DFT results

| Formula | Symmetry | Method | Result |
|---|---|---|---|
| Na4CeO4 | C2/m | r2SCAN | energy above hull 10 meV/atom; cohesive energy 4.41 eV/atom; density 3.55 g/cm³ |
| Cs4H2ClF | Imma | r2SCAN+rVV10 | energy above hull 43 meV/atom; cohesive energy 2.67 eV/atom; density 3.74 g/cm³ |
| CdTl2GeO4 | Pmn21 | r2SCAN+rVV10 | energy above hull 20 meV/atom; cohesive energy 4.01 eV/atom; density 7.50 g/cm³; formation energy with spin-orbit coupling -1.290 eV/atom |
| TcLiCsBr6 | P312 | r2SCAN+rVV10 | energy above hull 81 meV/atom; cohesive energy 3.15 eV/atom; density 3.76 g/cm³ |
| Au2Sr8P | P-1 | r2SCAN | energy above hull 74 meV/atom; cohesive energy 2.78 eV/atom; density 3.95 g/cm³; formation energy with spin-orbit coupling -0.544 eV/atom |
| Gd2P3N7 | P-421m | r2SCAN | energy above hull 0.0 meV/atom; cohesive energy 5.58 eV/atom; density 6.04 g/cm³ |
| C16H15FN2O4 | P-1 | r2SCAN+rVV10 | energy above hull 262 meV/atom; cohesive energy 5.01 eV/atom; density 1.43 g/cm³ |
| CuCs2Cl3F | Immm | r2SCAN+rVV10 | energy above hull 84 meV/atom; cohesive energy 3.37 eV/atom; density 3.96 g/cm³ |
| Ba2NF | P-3m1 | r2SCAN | energy above hull 0.0 meV/atom; cohesive energy 4.40 eV/atom; density 5.75 g/cm³ |
| PaLiAt6 | C2 | r2SCAN+rVV10 | energy above hull 0.0 meV/atom; density 7.20 g/cm³; formation energy with spin-orbit coupling -0.787 eV/atom |
| K3Ag3HgCl8 | R-3m | r2SCAN+rVV10 | energy above hull 40 meV/atom; cohesive energy 2.89 eV/atom; density 3.91 g/cm³; formation energy with spin-orbit coupling -1.323 eV/atom |
| Cu6Y2Sr2Ba2O13 | Fmm2 | r2SCAN | energy above hull 27 meV/atom; cohesive energy 5.14 eV/atom; density 5.93 g/cm³ |